r2SCAN+rVV10 gives C14H10N2O in P-1 a conduction-band effective mass at 16° to the b direction of 2.7 mₑ, an effective mass of electrons at an angle of 8° to the normal of the (100) plane of 7.3 mₑ and an effective electron mass at 16° to the ab-plane normal of 8.6 mₑ.

r²SCAN gives zircon-type ScPO4 in I41/amd (temperature: 300) a phonon thermal conductivity κph in the direction where it is highest, from the Boltzmann equation with r2SCAN at 300 K of 22.03 W/mK, a direction-averaged phonon thermal conductivity of the isotopically pure crystal at 300 K from the Boltzmann transport equation with r2SCAN of 16.91 W/mK, a r2SCAN BTE 4ph share of heat-carrying phonon scattering at T = 300 K of 7.0 %, a r2SCAN BTE mean free path Λ50 at 50% thermal conductivity accumulation at 300 K of 28.9 nm, a κL along a at 300 K (BTE, r2SCAN) of 14.31 W/mK and a b-axis lattice thermal conductivity at 300 K from the Boltzmann transport equation with r2SCAN of 14.31 W/mK.